DFT results

Sr$_{2}$MnFeO$_{6}$ in P4/mmm was studied in r2SCAN meta-GGA, where its magnetic moment per formula unit equals 0.00 μB.